DFT results

At the GGA-PBE level, orthorhombic Sc4B5C3 (space group Pmm2) shows a compression modulus of 217 GPa. At the r²SCAN+rVV10 level, rhombohedral Tl3PS3 (space group R3m) shows a compression modulus of 28 GPa. According to r²SCAN, cubic EuPtH3 (space group Pm-3m) has a compression modulus of 111 GPa. According to PET-OMAD-S (machine-learned potential), PdS (space group P42/mmc) has a compression modulus of 105 GPa. At the r²SCAN level, trigonal V2Os3Be (space group P-3m1) (no spin) shows a compression modulus of 303 GPa. At the r²SCAN level, PaRu3B (space group Pm-3m) shows a compression modulus of 250 GPa. At the GGA-PBEsol level, LiCa (space group P4/mmm) shows a compression modulus of 17 GPa. According to PET-OMAD-S (machine-learned potential), wurtzite MgS (space group P63mc) has a compression modulus of 56 GPa. As measured, MgS (Fm-3m) has a bulk modulus of 78.9 GPa. According to r²SCAN, WMoPt2 (space group P4/mmm) has a compression modulus of 307 GPa. At the GGA-PBEsol level, bcc W shows a compression modulus of 327 GPa. Experiment gives it a bulk modulus of 300 GPa (single crystal, from single-crystal elastic constants). At the r²SCAN level, tetragonal ScPt5Ge (space group P4/mmm) shows a compression modulus of 210 GPa. At the GGA-PBEsol level, NbMo (space group Cmme) shows a compression modulus of 229 GPa. According to r²SCAN, Ti2TaRu3 (space group P4/mmm) has a compression modulus of 240 GPa. According to r²SCAN, VMoCo2 (space group Fm-3m) has a compression modulus of 223 GPa. At the GGA-PBEsol level, cubic Nb (space group Im-3m) shows a compression modulus of 185 GPa. As measured, it has a bulk modulus of 170.2 GPa (298 K, isothermal). According to r²SCAN, rhombohedral Hf3Os5Ga2 (space group R-3m) has a compression modulus of 239 GPa. According to r²SCAN, Li2B3N3Se (space group P321) has a compression modulus of 67 GPa. According to r²SCAN+rVV10, RbAuSnTe3 (space group P4cc) has a compression modulus of 17 GPa. According to GGA-PBEsol, tetragonal NbRuNiSi2 (space group I-4m2) has a compression modulus of 217 GPa. At the PET-OMAD-S (machine-learned potential) level, rock-salt LiF (at 5 GPa) shows a compression modulus of 87 GPa. As measured, LiF (Fm-3m) at ambient pressure has a bulk modulus of 67.1 GPa. At the GGA-PBEsol level, tetragonal Cd3SnTe4 (space group P4/mmm) shows a compression modulus of 54 GPa. At the r²SCAN level, Ca2Co2Si (space group Immm) shows a compression modulus of 68 GPa. At the r²SCAN level, tetragonal EuLu3Al4 (space group I4/mmm) shows a compression modulus of 63 GPa. At the r²SCAN level, rock-salt PbTe shows a compression modulus of 42 GPa. As measured, it has a bulk modulus of 40.9 GPa (cubic, 302 K). At the r²SCAN level, trigonal NbNi5Ga4 (space group P-3m1) shows a compression modulus of 184 GPa. At the PBE+D3(BJ) level, 2H-SnS2 (space group P-3m1) (+0.8% biaxial strain in the (0001) plane) shows a compression modulus of 35 GPa. As measured, unstrained SnS2 (P-3m1) has a bulk modulus of 27.9 GPa. According to r²SCAN, orthorhombic Cr3MnB2 (space group F222) has a compression modulus of 237 GPa. At the GGA-PBEsol level, cubic ordered Rb0.25K0.75Br (space group Pm-3m) shows a compression modulus of 15 GPa. At the r²SCAN level, orthorhombic TlCuZrS3 (space group Cmcm) (no spin) shows a compression modulus of 47 GPa. According to r²SCAN, Heusler Ru2MnSi (space group Fm-3m) has a compression modulus of 258 GPa. According to r²SCAN, orthorhombic Ba2PdPt2B2 (space group Cmcm) has a compression modulus of 104 GPa. According to GGA-PBEsol, tetragonal Ga2AlP2As (space group I-4m2) has a compression modulus of 80 GPa.